Calculated properties

Task: estimate the r2SCAN+rVV10 result for ferroelectric orthorhombic ZrO2.
Answer: magnetic moment per formula unit 0.00 μB

Q: What does GGA-PBEsol give for Sr2CeWS6 (P4/mmm) (remark: doubtful; another spin order may be lower)?
A: The total magnetic moment per formula unit is 0.55 μB.

Task: estimate the vdW-DF-cx result for A15 Nb3Pb (Pm-3n).
Answer: net magnetic moment 0.00 μB per formula unit

Q: What does r²SCAN give for rock-salt MnSe (remark: not the ground state)?
A: The net magnetic moment per formula unit is 4.95 μB.

Task: estimate the r²SCAN result for strontium phosphide (SrP5) (P2_1/m, #11).
Answer: magnetic moment per formula unit 0.00 μB

Q: What does r²SCAN give for TiSeF8 (P21/c)?
A: The magnetic moment per formula unit is 0.00 μB.

Task: estimate the r²SCAN result for Li2Re2CN2 (P63/mmc).
Answer: net magnetic moment 0.00 μB per formula unit

Q: What does r²SCAN give for lead chromium selenide (PbCrSe2) (Cmcm, #63)?
A: The total spin moment is 0.00 μB per formula unit.

Task: estimate the r²SCAN result for KCu2Mg2V3O12 (C2/c, #15).
Answer: total spin moment 0.00 μB per formula unit

Q: What does r2SCAN+rVV10 give for In3Ga4O9(AsO4) (R-3)?
A: The total magnetic moment is 0.00 μB/formula unit.

Q: What does r²SCAN give for tungsten molybdenum boride (WMoB2) (Amm2, #38)?
A: The total spin moment per formula unit is 0.00 μB.

Task: estimate the GGA-PBE result for strontium vanadium antimonide (SrVSb2) (I4/mmm, #139) (remark: not the ground state).
Answer: total magnetic moment per formula unit 0.67 μB

Q: What does r²SCAN give for the Ir-Au-Zn compound IrAu3Zn4 (R3, #146)?
A: The net moment is 0.00 μB per formula unit.

Task: estimate the r²SCAN result for gadolinium nickel boride (GdNiB4) (Cmmm, #65).
Answer: magnetic moment 7.07 μB/formula unit

Q: What does WC give for titanium vanadium oxide (TiVO4) (Cmmm, #65)?
A: The total magnetic moment is 1.00 μB/formula unit.

Q: What does GGA-PBEsol give for titanium molybdenum nitride (Ti25Mo5N29) (P4/m, #83)?
A: The net moment is 0.00 μB per formula unit.

Q: What does r2SCAN+rVV10 give for ThScIn6 (Fm-3m)?
A: The magnetic moment is 0.00 μB/formula unit.

Q: What does r2SCAN+rVV10 give for radium gold arsenide (RaAuAs) (P-6m2, #187)?
A: The net moment per formula unit is 0.00 μB.

Q: What does r²SCAN give for the Fe-Co-Ni-Al compound FeCo2Ni2Al3 (Fmmm, #69)?
A: The net moment is 6.05 μB per formula unit.

Q: What does BEEF-vdW give for the Co-Pt-Ni compound Co2Pt6Ni (Fmmm, #69)?
A: The net magnetic moment is 6.87 μB per formula unit.

Q: What does r²SCAN give for the Ti-Zn-Sn compound Ti2Zn3Sn (P6_3/mmc, #194)?
A: The net moment is 0.00 μB per formula unit.

Q: What does r2SCAN+U give for lithium nickel oxide (Li6NiO4) (Pmmn, #59)?
A: The net magnetic moment is 0.00 μB per formula unit.

Task: estimate the HISS result for the Gd-Cu-Al-Ga compound Gd2Cu2AlGa5 (Amm2, #38) (remark: another spin order may be lower).
Answer: magnetic moment per formula unit 14.25 μB

Task: estimate the GGA-PBEsol result for the Co-Ag-Cu compound CoAg2Cu (R3m, #160) (remark: another spin order may be lower).
Answer: magnetic moment 1.63 μB/formula unit

Q: What does GGA-PBEsol give for the Cr-Pt-Ga compound CrPt2Ga (P4/mmm, #123)?
A: The total magnetic moment is 0.00 μB/formula unit.

Task: estimate the r²SCAN result for La2O2(O2) (Immm).
Answer: magnetic moment 0.00 μB per formula unit

Task: estimate the r²SCAN result for calcium magnesium molybdenum hydride (Ca2MgMoH6) (Fm-3m, #225).
Answer: magnetic moment 0.00 μB per formula unit

Q: What does r2SCANh give for Ti12Sn3SiO32 (C2, #5)?
A: The total spin moment per formula unit is 0.00 μB.

Q: What does r2SCAN+rVV10 give for Ag2SiS3 (Cmc21)?
A: The total magnetic moment is 0.00 μB per formula unit.

Q: What does HSE give for indium aluminum phosphide (InAlP2) (I-42d, #122)?
A: The magnetic moment is 0.00 μB per formula unit.

Q: What does r2SCAN+U give for rubidium iron oxide (RbFeO2) (I-42d, #122)?
A: The net moment per formula unit is 0.00 μB.

Task: estimate the r²SCAN result for potassium sodium manganese oxide (K3Na3MnO4) (P6_3mc, #186).
Answer: magnetic moment 0.00 μB/formula unit